Ca4Ce3NpN8 (space group R-3m) | r2SCAN shifted to the HSE06 gap | refractive index at 589 nm (E ⊥ c): 3.49 | nc(589 nm): 2.52
Mg2Co3Ga (space group R-3m), -2% (0001) biaxial strain | HSE (remark: doubtful) | volume: 14.6 Å³ per atom
AgCoO2 (silver cobalt oxide) (space group P63/mmc) | r2SCAN+U | convex hull distance ΔE_hull: 0.0 meV/atom | crystal density: 7.57 g/cm3
interface between Al0.9Zr0.1O1.13N0.28 and gallium nitride | r2SCAN with hybrid band edges (remark: a learned potential made the glass) | valence band offset (barrier for holes from GaN into Al0.9Zr0.1O1.13N0.28): 0.651 eV
La7Nb3W4O30 (space group P-1) | r²SCAN | volume: 13.2 Å³ per atom
Cu2FeAlO4 (space group P-3m1) | r2SCAN+U shifted to the HSE06 gap | long-wavelength limit of the optical refractive index n∞: 2.41 | electronic part of the relative permittivity (εel): 5.80 | RI at 589 nm: 2.99 | long-wavelength birefringence: 0.187 | birefringence at 589 nm: 0.633 | direct absorption onset at α = 1 μm⁻¹: 1.88 eV
BiP3O9 (bismuth metaphosphate) (space group C2221), electrons | r2SCAN + SOC | thermoelectric power (TEP) at 600 K with doping of 1e+18 per cubic centimetre: -749 μV K⁻¹ | thermoelectric power (TEP) at 600 K with doping of 1e+19 per cubic centimetre: -550 μV K⁻¹ | thermoelectric power (TEP) at 600 K with doping of 1e+20 per cubic centimetre: -352 μV K⁻¹ | thermoelectric power (TEP) at 600 K with doping of 1e+21 per cubic centimetre: -160 μV K⁻¹
cubic gallium nitride, gallium-site vacancy, optimal growth conditions for forming the defect | r2SCAN with HSE06 band edges | E_f(q = +3, EF = E_VBM): 5.57 eV | E_f(q = +2, EF = E_VBM): 6.38 eV | E_f(q = 0, EF = E_VBM): 6.99 eV | E_f(q = -1, EF = E_VBM): 8.46 eV | E_f(q = -2, EF = E_VBM): 10.58 eV | E_f(q = -3, EF = E_VBM): 13.35 eV
ScHf2Co4Ge4 (space group Immm) | r²SCAN | crystal density: 9.49 g/cm3
Ba8Cu2Ag (space group C2/m) | r²SCAN | convex hull distance ΔE_hull: 90 meV/atom | cohesion energy: 2.42 eV/atom | crystal density: 3.87 g/cm3
ScTiAl6 (space group P4/mmm) | r²SCAN | plasma energy: 5.06 eV | RMS Fermi velocity: 6.79 ×10⁵ m/s | ρ0 × λ: 15.0 ×10⁻¹⁶ Ω m² | minimum plasma energy ħω_p: 5.04 eV | largest intraband plasma frequency: 5.08 eV | resistivity–mean free path product along the best axis: 14.6 ×10⁻¹⁶ Ω m²
ScGeMoO6 (space group P42nm) | r2SCAN+U | in-plane electron effective mass m*ab: 4.7 m₀ | c-axis electron effective mass: 11 m₀